First-principles data

At the r²SCAN+rVV10 level, Pnma NiGe(001) on Pm-3m FeNi3(100) shows an interface separation energy of 3.65 J/m^2, a closest atomic contact across the interface of 2.27 Å and a work function difference (NiGe minus FeNi<sub>3</sub>) of -0.247 eV.
According to r²SCAN+rVV10, Fm-3m Mg2Si(111) on Fd-3m Ge(110), fit 2 has an interface separation energy of 0.964 J/m^2, a closest atomic contact across the interface of 2.48 Å and an interface dipole of -1.71 eV.
According to r²SCAN+rVV10, trigonal GST(0001)/cubic strontium oxide (100) has an interface separation energy of 0.34 J/m^2, a closest atomic contact across the interface of 3.50 Å and an interface dipole of 0.65 eV.
At the r²SCAN+rVV10 level, cubic indium phosphide (100)/orthorhombic iron diarsenide (101) shows an interface separation energy of 1.97 J/m^2, a closest atomic contact across the interface of 2.24 Å and an interface dipole of 0.747 eV.
At the r²SCAN+rVV10 level, cubic lanthanum tristannide (110)/cubic gallium phosphide (110) (remark: this method failed a lab check: work of separation) shows an interface separation energy of 1.07 J/m^2.
According to r²SCAN+rVV10, orthorhombic yttrium monosilicide (001)/orthorhombic nickel monosilicide (011) has an interface separation energy of 2.59 J/m^2, a closest atomic contact across the interface of 2.27 Å and a work function difference (YSi minus NiSi) of -1.57 eV.
At the r²SCAN+rVV10 level, tetragonal FeNi(101)/rhombohedral gallium oxide (0001) (remark: this method failed a lab check: work of separation) shows an interface separation energy of 1.99 J/m^2.
At the r²SCAN+rVV10 level, cubic SrTl(110)/orthorhombic AlInN<sub>2</sub>(100) [wurtzite (11-20)] (remark: this method failed a lab check: work of separation) shows an interface separation energy of 1.69 J/m^2.
At the r²SCAN+rVV10 level, cubic neodymium monotelluride (100)/cubic copper(111), lattice match 2 shows an interface separation energy of 1.67 J/m^2, a closest atomic contact across the interface of 2.69 Å and a work function difference (NdTe minus Cu) of -1.91 eV.
According to r²SCAN+rVV10, orthorhombic InGaN<sub>2</sub>(110) [wurtzite (10-10)]/tetragonal magnesium fluoride (101) has an interface separation energy of 0.682 J/m^2, a closest atomic contact across the interface of 2.03 Å and an interface dipole of -0.0942 eV.
According to r²SCAN+rVV10, Fm-3m Au(110) on P-3m1 La2O3(01-11), fit 4 (remark: this method failed a lab check: work of separation) has an interface separation energy of 0.944 J/m^2.
According to r²SCAN+rVV10, Fm-3m SrSe(100) on C2/m BiSe2(100) has an interface separation energy of 0.427 J/m^2, a closest atomic contact across the interface of 2.89 Å and an interface dipole of -0.977 eV.